Computed values

Compound  Symmetry  Theory  Result
Rh2HfIn  P4/mmm  r2SCAN meta-GGA  E_hull 50 meV/atom; cohesive energy (E_coh) 5.73 eV/atom; electronic DOS g(E_F) 0.40 per eV per atom; bare Sommerfeld coefficient 3.80 mJ/(mol K²); ρ_calc 12.3 g/cm3; ΔH_f (incl. SOC) -0.825 eV/atom
tetragonal Ti2OF5  I4/mmm, no. 139  r2SCAN meta-GGA  E_hull 2 meV/atom; cohesive energy (E_coh) 5.68 eV/atom; electronic DOS g(E_F) 0.34 per eV per atom; bare Sommerfeld coefficient 6.32 mJ/(mol K²); ρ_calc 2.98 g/cm3
monoclinic RhCeKS3  P21/m, no. 11  r2SCAN+rVV10  E_hull 160 meV/atom; cohesive energy (E_coh) 4.85 eV/atom; electronic DOS g(E_F) 0.46 per eV per atom; bare Sommerfeld coefficient 6.48 mJ/(mol K²); ρ_calc 4.15 g/cm3
monoclinic AlCoCr2Y2  C2/m, no. 12  PBEsol+DMFT  electronic heat capacity coefficient 28.080 mJ/(mol K²)
monoclinic BiGaIn3  P21/m, no. 11  r2SCAN+rVV10  E_hull 58 meV/atom; cohesive energy (E_coh) 2.66 eV/atom; electronic DOS g(E_F) 0.34 per eV per atom; bare Sommerfeld coefficient 4.00 mJ/(mol K²); ρ_calc 7.80 g/cm3; ΔH_f (incl. SOC) 0.045 eV/atom
cubic AlLu3N  Pm-3m, no. 221  PET-OMAD-S (machine-learned potential)  lowest Γ-point phonon frequency excluding acoustic modes (imaginary reported as negative) 93.87 1/cm; average linear thermal expansion coefficient at 300 K 9.485 ppm/K; Grüneisen parameter at 300 K 1.392; Cp (300 K) 114.75 J/(mol K); entropy at 298.15 K 172.15 J/(mol K)
orthorhombic In4As3P  Pmm2, no. 25  r2SCAN+rVV10  constant-volume heat capacity at 50 K 69.6 J/(mol K); constant-volume heat capacity at 100 K 128.0 J/(mol K); constant-volume heat capacity at 200 K 174.4 J/(mol K); constant-volume heat capacity at 298 K 187.2 J/(mol K); constant-volume heat capacity at 600 K 196.0 J/(mol K); constant-volume heat capacity at 1000 K 198.4 J/(mol K)
monoclinic NaPr2S2O8F3  C2/c, no. 15  r2SCAN meta-GGA  constant-volume heat capacity at 50 K 56 J/(mol K); constant-volume heat capacity at 100 K 142 J/(mol K); constant-volume heat capacity at 200 K 237 J/(mol K); constant-volume heat capacity at 298 K 285 J/(mol K); constant-volume heat capacity at 600 K 354 J/(mol K); constant-volume heat capacity at 1000 K 381 J/(mol K)
trigonal Sr3S2Se  P-3m1, no. 164  r2SCAN meta-GGA  entropy at 298.15 K 216.54 J/(mol K)
vacancy-ordered double perovskite Rb2TeCl6  -  r2SCAN+rVV10  constant-volume heat capacity at 50 K 115.2 J/(mol K); constant-volume heat capacity at 100 K 171.9 J/(mol K); constant-volume heat capacity at 200 K 206.1 J/(mol K); constant-volume heat capacity at 298 K 216.0 J/(mol K); constant-volume heat capacity at 600 K 222.3 J/(mol K); constant-volume heat capacity at 1000 K 224.1 J/(mol K)
cubic Bi7In6Ba4  Im-3m, no. 229  r2SCAN+rVV10  E_hull 54 meV/atom; cohesive energy (E_coh) 3.06 eV/atom; electronic DOS g(E_F) 0.28 per eV per atom; bare Sommerfeld coefficient 11.1 mJ/(mol K²); ρ_calc 7.91 g/cm3; ΔH_f (incl. SOC) -0.547 eV/atom
tetragonal Al2HfGe  I4/mmm, no. 139  r2SCAN, harmonic  r2SCAN first phonon gap ω_top/ω_bottom (no gap = 1) 1; r2SCAN zero-point vibrational energy 36.4 meV/atom; phonon entropy at 298 K calculated with r2SCAN 119.6 J/(mol K)